{"compound": "BaSe₂S", "space_group": "P-42₁m", "method": "r2SCAN+rVV10", "hole effective mass in the ab plane [m_0]": 1.9, "effective hole mass along the crystallographic c axis [m_0]": 2.4}
{"compound": "LiBa₂Fe₂N₃", "space_group": "C2/c", "method": "r2SCAN meta-GGA", "hole effective mass mh* at 7° to the [10−1] axis [m_0]": 0.38, "hole eff. mass (b direction) [m_0]": 2.4, "hole effective mass mh* at 8° to the [101] axis [m_0]": 9.3}
{"compound": "Rb3LaCe2S6", "space_group": "C2/m", "method": "r2SCAN+rVV10", "hole eff. mass (b direction) [m_0]": 42, "a-axis hole effective mass [m_0]": 42}
{"compound": "Rb₃K₂OsO₆", "space_group": "C2/m", "method": "r2SCAN meta-GGA", "hole effective mass mh* at 12° to the [101] axis [m_0]": 6.1, "hole effective mass mh* at 12° to the [10−1] axis [m_0]": 12, "hole eff. mass (b direction) [m_0]": 19}
{"compound": "La₂MgTe₄", "space_group": "I-42d", "method": "r2SCAN+rVV10", "hole effective mass in the ab plane [m_0]": 0.52, "effective hole mass along the crystallographic c axis [m_0]": 2.5}
{"compound": "TlCuThSe₃", "space_group": "Cmcm", "method": "r2SCAN+rVV10", "a-axis hole effective mass [m_0]": 1.0, "hole eff. mass (b direction) [m_0]": 1.3, "effective hole mass along the crystallographic c axis [m_0]": 3.7}
{"compound": "Ca4HgCl8", "space_group": "C2/m", "method": "r2SCAN+rVV10", "hole eff. mass (b direction) [m_0]": 0.70}
{"compound": "CaTmInCl6", "space_group": "P-31c", "method": "r2SCAN+rVV10", "hole effective mass in the ab plane [m_0]": 1.2, "effective hole mass along the crystallographic c axis [m_0]": 0.86}
{"compound": "C₈H₄O₄Sn", "space_group": "C2", "method": "r2SCAN+rVV10", "hole eff. mass (b direction) [m_0]": 3.0, "a-axis hole effective mass [m_0]": 6.1}
{"compound": "CaNiCrO(PO4)2", "space_group": "Pnma", "method": "r2SCAN+U", "hole eff. mass (b direction) [m_0]": 2.1, "effective hole mass along the crystallographic c axis [m_0]": 6.7, "a-axis hole effective mass [m_0]": 15}
{"compound": "tetragonal LaOF", "method": "r2SCAN meta-GGA", "hole effective mass in the ab plane [m_0]": 1.8, "effective hole mass along the crystallographic c axis [m_0]": 15}
{"compound": "Ag2OF3", "space_group": "P-1", "method": "r2SCAN+rVV10", "hole effective mass mh* at 16° to the [01−1] axis [m_0]": 4.8, "hole band mass in a direction inclined at 17° to [100] [m_0]": 8.5, "hole effective mass mh* at 13° to the [111] axis [m_0]": 32}
{"compound": "Rb₂FeCrSe₄", "space_group": "Fddd", "method": "r2SCAN+rVV10", "a-axis hole effective mass [m_0]": 1.6}
{"compound": "C₁₃H₁₃N₃O", "space_group": "Pc", "method": "r2SCAN+rVV10", "hole band mass in a direction inclined at 7° to [100] [m_0]": 11, "hole eff. mass (b direction) [m_0]": 30}
{"compound": "Y₂HfO₅", "space_group": "P2₁/c", "method": "r2SCAN meta-GGA", "hole eff. mass (b direction) [m_0]": 3.5, "hole eff. mass (10° from ab-plane normal) [m_0]": 4.3, "hole band mass in a direction inclined at 10° to [100] [m_0]": 5.8}
{"compound": "LiPrTiO₄", "space_group": "P4/nmm", "method": "r2SCAN meta-GGA", "hole effective mass in the ab plane [m_0]": 1.8}
{"compound": "Ba2CeZrS6", "space_group": "P21/c", "method": "r2SCAN+rVV10", "hole eff. mass (4° from ab-plane normal) [m_0]": 2.3, "hole band mass in a direction inclined at 4° to [100] [m_0]": 3.0, "hole eff. mass (b direction) [m_0]": 3.4}
{"compound": "C₂H₃Cl₃GaN", "space_group": "Pnma", "method": "r2SCAN+rVV10", "hole eff. mass (b direction) [m_0]": 1.9, "effective hole mass along the crystallographic c axis [m_0]": 4.8, "a-axis hole effective mass [m_0]": 14}
{"compound": "PtIrI₆Br", "space_group": "P312", "method": "r2SCAN+rVV10", "hole effective mass in the ab plane [m_0]": 0.57, "effective hole mass along the crystallographic c axis [m_0]": 0.37}
{"compound": "GdInTe₂", "space_group": "R-3m", "method": "r2SCAN+rVV10", "hole effective mass in the ab plane [m_0]": 0.29, "effective hole mass along the crystallographic c axis [m_0]": 0.18}
{"compound": "CsPdGaF₆", "space_group": "P312", "method": "r2SCAN meta-GGA", "hole effective mass in the ab plane [m_0]": 39}
{"compound": "NaBiCd₂O₄", "space_group": "I-4m2", "method": "r2SCAN meta-GGA", "hole effective mass in the ab plane [m_0]": 0.23, "effective hole mass along the crystallographic c axis [m_0]": 0.77}
{"compound": "C₂₂H₄₀N₂O₄", "space_group": "P-1", "method": "r2SCAN+rVV10", "mh* (14° from b) [m_0]": 12}
{"compound": "K3Ta3Si2O13", "space_group": "P-62m", "method": "r2SCAN meta-GGA", "hole effective mass in the ab plane [m_0]": 16, "effective hole mass along the crystallographic c axis [m_0]": 2.7}
{"compound": "CaH₂P₄O₁₂", "space_group": "P2₁/c", "method": "r2SCAN meta-GGA", "hole band mass in a direction inclined at 9° to [100] [m_0]": 8.7, "hole eff. mass (9° from ab-plane normal) [m_0]": 11, "hole eff. mass (b direction) [m_0]": 15}
{"compound": "LiLuW₂O₈", "space_group": "P2/c", "method": "r2SCAN meta-GGA", "hole effective mass mh* at 20° to the [10−1] axis [m_0]": 2.6, "hole eff. mass (b direction) [m_0]": 2.7, "hole effective mass mh* at 23° to the [101] axis [m_0]": 9.9}
{"compound": "C₂H₇NS", "space_group": "Cc", "method": "r2SCAN+rVV10", "hole effective mass mh* at 7° to the [10−1] axis [m_0]": 0.87, "hole eff. mass (b direction) [m_0]": 1.6, "hole effective mass mh* at 20° from the (100) normal [m_0]": 7.7}
{"compound": "K₂RhF₆", "space_group": "P-3m1", "method": "r2SCAN meta-GGA", "hole effective mass in the ab plane [m_0]": 8.0}
{"compound": "BaHf4(PO4)6", "space_group": "R-3", "method": "r2SCAN meta-GGA", "hole effective mass in the ab plane [m_0]": 23, "effective hole mass along the crystallographic c axis [m_0]": 18}
{"compound": "Na4Y3MoO8", "space_group": "R-3m", "method": "r2SCAN+U", "hole effective mass in the ab plane [m_0]": 2.3, "effective hole mass along the crystallographic c axis [m_0]": 4.0}
{"compound": "Li₃Tb₂TmSe₆", "space_group": "C2/m", "method": "r2SCAN meta-GGA", "mh* (⊥ ab plane) [m_0]": 0.35, "a-axis hole effective mass [m_0]": 1.8, "hole eff. mass (b direction) [m_0]": 1.9}
{"compound": "C10H8ClN3O4", "space_group": "P21", "method": "r2SCAN+rVV10", "hole eff. mass (7° from ab-plane normal) [m_0]": 7.3, "hole band mass in a direction inclined at 7° to [100] [m_0]": 16, "hole eff. mass (b direction) [m_0]": 24}